r2SCAN+rVV10 run on rhombohedral PtTe in R-3m finished: exfoliation energy per unit area = 41.3 meV/Å², E_exf (no vdW term) = 18.6 meV/Å²
SCAN+rVV10 run on monoclinic ZnGaSiN3 in Cc finished: computed smallest direct gap = 3.436 eV
HSE06 run on trigonal Cs2LuScS4 in P-3m1 finished: computed minimum direct band gap = 3.71 eV, computed band gap in the presence of spin-orbit coupling = 2.75 eV
r2SCAN+U run on tetragonal Zn3CoAl8O16 in P-4m2 finished: largest spin magnetic moment in an atom-centered sphere = 2.50 μ_B
r2SCAN+rVV10 run on orthorhombic Cr2Sn2S5 in Cmcm finished: computed E_gap = 0.00 eV
HSE06 run on monoclinic Ag4Te3Se2 in C2/m finished: computed band gap in the presence of spin-orbit coupling = 0.00 eV
r²SCAN run on rhombohedral Mo2CGe in R3m finished: volume per atom = 13.2 Å³/atom
optB86b-vdW run on triclinic ordered Ge0.625Si0.375S2 in P1 finished: formation energy from the elements = -0.45 eV atom⁻¹
r²SCAN run on wurtzite-derived Zn2PN3 finished: √⟨u²⟩ per Cartesian component for Zn at 298 K = 0.071 Å, √⟨u²⟩ per Cartesian component for P at 298 K = 0.052 Å, √⟨u²⟩ per Cartesian component for N at 298 K = 0.064 Å
SevenNet-l3i5 (machine-learned potential) run on LiSi2P3 in Imm2 (remark: without LO-TO splitting) finished: highest Γ-point phonon frequency = 489 cm⁻¹
PET-MAD-S 1.6 (machine-learned potential) run on tetragonal InGa6As7 in I-4m2 finished: frequency of the lowest Γ-point optical mode (negative values denote imaginary frequencies) = 43.32 cm⁻¹, direction-averaged lattice contribution to the thermal conductivity at 300 K = 20.55 W/(m·K), κ_L (⊥ c, 300 K) = 24.37 W/(m·K), lattice thermal conductivity (κ_xx + κ_yy + κ_zz)/3 at 300 K with one isotope per element = 20.84 W/(m·K)
r²SCAN run on Mo3N2 in P63/mmc finished: volume per atom = 11.2 Å³/atom
r²SCAN run on monoclinic La2O2(O2) in C2/m, temperature: 300 K finished: κ_lat (a axis) = 7.3 W/(m·K), phonon thermal conductivity along b = 7.4 W/(m·K), phonon thermal conductivity parallel to c = 6.0 W/(m·K)
r²SCAN run on tetragonal Ag2Ir5 in I4/mmm finished: volume per atom = 15.0 Å³/atom
r2SCAN with HSE06 band edges run on monoclinic YSc3Se6 in P21/m, native scandium interstitial (Sc_{i}) (remark: further charges may be stable) finished: unpaired-electron count n_unp at a net charge of +3 = 0.00, unpaired-electron count n_unp at a net charge of +2 = 1
HSE06 run on tetragonal Pb3Hf2S7 in I4/mmm finished: computed E_gap = 1.41 eV
r²SCAN run on γ-brass Au9In4 finished: unscreened Drude plasma frequency ħω_p = 4.47 eV, lowest plasmon excitation energy = 10.63 eV, Q_LSP (−ε′/ε″) at 633 nm = 1.2, solar absorptivity of the opaque material = 23 %, luminous transmittance of a 10 nm thick film = 22 %, average imaginary part of the interband relative permittivity (800–2500 nm) = 77
r²SCAN run on orthorhombic Ta3Nb4Pd in Pmmm finished: interband ε_2 at 0.5 eV = 147, interband ε_2 at 0.75 eV = 92, interband ε_2 at 1 eV = 56, interband ε_2 at 1.25 eV = 35, interband ε_2 at 1.5 eV = 30, interband ε_2 at 2 eV = 22
r2SCAN+rVV10 run on monoclinic Zn3In2F8 in C2/m finished: energy above the convex hull = 62 meV atom⁻¹, cohesion energy = 3.68 eV atom⁻¹, crystallographic density D_x = 4.48 g/cm³
WC run on VCoGe in P63/mmc, -2.4% biaxial strain in the (0001) plane (remark: doubtful: the average over energy may be far from the value at the Fermi level itself, and can even change the other way) finished: N(E) within ~0.2 eV of E_F = 1.048 states/eV per atom
r²SCAN run on BaNiS2 in Cmcm finished: absolute value of the nuclear quadrupole coupling constant of nickel = 57.9 MHz, highest ν_NQR(Ni) = 29.2 MHz, zz component of the S electric-field-gradient tensor in its principal axis system = -10.5 ×10²¹ V/m², EFG asymmetry (S) = 0.18, absolute value of the nuclear quadrupole coupling constant of sulfur = 17.6 MHz, highest ν_NQR(S) = 8.87 MHz
r2SCAN with HSE06 band edges run on Pt3Au/amorphous HfSiO4 stack (remark: a learned potential made the glass; doubtful) finished: hole injection barrier = 3.35 eV
r²SCAN run on Zr5Co2 in C2/c finished: real dielectric function ε_1(633 nm) = 1.0, imaginary part of the dielectric constant at a wavelength of 633 nm = 26
r2SCAN with HSE06 band edges run on monoclinic Mg2C3 in C2/m, boron on the carbon site (BC), under growth conditions most conducive to the defect, on the 2a site at (0, 0, 0) (remark: further charges may be stable) finished: energy of defect formation with the Fermi level at the gap centre = 0.22 eV